Computed values

Formula; Theory; Desorption temperature [K]
Pt/Pd/Ir(111) at 110 °C; RPBE adsorption energies and vibrations in a desorption rate by detailed balance; 352